S1 Se1 W1 [P3m1] (P3m1-type order, 33% pairs of dissimilar atoms) was studied in GFN1-xTB (tight binding) (remark: doubtful: it relaxed to a cell whose proportions differ from the given one's by over 8%), where its energy relative to the P3m1 order with 13% unlike pairs equals -4.858 meV/atom.